HSE06 run on SiPS (Pnma, orthorhombic) finished: calculated smallest valence-to-conduction band separation at the same k-point = 1.67 eV
r2SCAN+rVV10 run on lead(II) sulfide (PbS) (P2_1/m, monoclinic) finished: convex hull distance ΔE_hull = 98 meV/atom, energy of cohesion = 3.66 eV/atom, volumetric mass density = 6.82 g/cm^3, formation energy per atom including spin-orbit coupling = -0.473 eV/atom; vs experiment: PbS (Fm-3m): cohesive energy 574.2 kJ/mol (standard enthalpy of atomisation at 298 K), density 7.61 g/cm³ (298 K), formation enthalpy -100 kJ/mol (298 K)
r2SCAN+rVV10 run on Na2MgZnSb2 (Ibam, orthorhombic) finished: hole effective mass along a = 0.28 m₀, m*h,∥c = 0.29 m₀, hole effective mass along the b axis = 1.4 m₀
r2SCAN run on MoNi6Zn (P4/mmm) finished: volumetric mass density = 9.479 g/cm^3, nearest-neighbor distance averaged over all atoms = 2.507 Å, lattice constant a = 3.570 Å, c-axis lattice parameter = 7.058 Å, ⟨dNN⟩ (Ni site, 12-fold coordination) = 2.515 Å
r2SCAN run on diiron silicide (Fe2Si) (P-3m1, trigonal) (remark: doubtful) finished: lowest optical phonon frequency at Γ (imaginary shown as negative) = 223.4 cm^-1
r2SCAN+rVV10 run on ZnGa2 (Fddd, orthorhombic) finished: cell volume per atom = 16.6 Å^3/atom
r2SCAN run on LiCe2AgO2Te2 (P-4m2) finished: magnitude of the Ce spin magnetic moment with spin-orbit coupling = 0.93 μ_B, net spin moment with SOC = 1.98 μB per formula unit
r2SCAN + SOC run on titanium disulfide (TiS2) (R-3m, rhombohedral) finished: valence-band spin-splitting energy = 0.00 meV, coefficient α of the SOC-induced valence-band spin splitting = 0.00 eV Å, conduction band spin-splitting energy = 0.00 meV, linear spin-splitting coefficient of the conduction band = 0.00 eV Å
HSE06+BSE run on C6H18Si2Te (C2/c) finished: Eb (lowest direct exciton) = 1.899 eV, lowest bright exciton energy = 4.111 eV, n_BSE(589 nm) = 1.832
r2SCAN+U run on TiTa2O6 (C2/m) finished: density of states at the Fermi level = 0.25 per eV per atom
r2SCAN run on zirconyl sulfate (ZrO(SO4)) (Pnma, orthorhombic) finished: ⟨q_Bader⟩(Zr) = 2.76 e, ⟨q_Bader⟩(S) = 4.18 e, ⟨q_Bader⟩(O) = -1.39 e
HSE06 run on Mg3ZnN (Pm-3m) finished: D(E) averaged from about 0.2 eV below to about 0.2 eV above EF = 0.260 states/eV per atom
r2SCAN+rVV10 run on Cd0.371Pb0.629Se (Fm-3m, cubic), random solid solution finished: formation energy per atom = -0.65 eV/atom
r2SCAN run on Rb3Na(SeO3)2 (P-3m1, trigonal) finished: EFG Vzz (Na) = -0.076 ×10²¹ V/m², asymmetry parameter of the electric field gradient at Na = 0.00, absolute value of the nuclear quadrupole coupling constant of sodium = 0.192 MHz, highest zero-field quadrupole resonance frequency of the Na nuclei = 0.096 MHz, EFG Vzz (Se) = -32.2 ×10²¹ V/m², asymmetry parameter of the electric field gradient at Se = 0.00
r2SCAN+rVV10 run on C12H10BiBr3N2 (P-1) finished: convex hull distance ΔE_hull = 207 meV/atom, energy of cohesion = 4.84 eV/atom, volumetric mass density = 2.89 g/cm^3, formation energy per atom including spin-orbit coupling = -0.098 eV/atom
rVV10+U+SOC run on CeSnO4 (P4/mmm, tetragonal), -4.5% biaxial strain in the (001) plane finished: lowest optical phonon frequency at Γ (imaginary shown as negative) = -321.8 cm^-1
r2SCAN run on LiBa2TcN4 (P2_1/m, monoclinic) finished: average electron effective mass = 0.78 m₀
r2SCAN run on CaIrPtGe2 (I-4m2, tetragonal) finished: unscreened plasma energy of the conduction electrons = 4.05 eV, minimum principal-axis bare plasma energy ħω_p,min = 3.71 eV, position of the lowest plasmon resonance = 15.04 eV, plasmonic FOM (−Re ε/Im ε) at 633 nm = 0.01, αs (opaque sample) = 47 %, daylight transmittance of a 10 nm film = 31 %
r2SCAN+D4+SOC run on CsKZn2As2 (P-3m1) finished: average electron effective mass = 0.08 m₀
r2SCAN run on Tm6Ni2Sn (Immm, orthorhombic), wavelength: 430, thickness: 10 finished: CIELAB yellow-blue coordinate b* = 4, metric chroma (C*) = 4, solar absorptance of a flat surface = 44 %, luminous transmittance in daylight (10 nm film) = 27 %, spectral width of the hyperbolic region = 0.00 eV, reflectance contrast between polarisations at 430 nm = 8 points
r2SCAN shifted to the HSE06 gap + SOC run on Hf2Ni2InBi (I-42d, tetragonal) finished: static refractive index n(0) = 4.66, high-frequency dielectric constant = 21.7, n(589 nm) = 4.57, double refraction at long wavelengths = 0.022, refractive-index anisotropy at 589 nm = 0.186, photon energy hν at the 1 per micron onset of direct absorption = 0.78 eV
r2SCAN+rVV10 run on SiO1.172N0.552 glass (remark: a learned potential made the glass; this method failed its lab check; its conductivities tend to be low) finished: κAF at 100 K = 0.447 W/m·K, κAF at 150 K = 0.673 W/m·K, κAF at 200 K = 0.838 W/m·K, κAF at 250 K = 0.961 W/m·K, κAF at 400 K = 1.18 W/m·K, κAF at 500 K = 1.26 W/m·K
MACE-MPA-0 (machine-learned potential) run on Ta4GaC2As (P-6m2) finished: lowest optical phonon frequency at Γ (imaginary shown as negative) = 57.01 cm^-1
r2SCAN run on V2Ru3As2 (R3m, rhombohedral) finished: elastic stiffness C11 = 339 GPa, elastic stiffness C12 = 163 GPa, elastic stiffness C13 = 142 GPa, elastic stiffness C33 = 290 GPa, elastic stiffness C44 = 58.4 GPa, elastic stiffness C14 = -5.3 GPa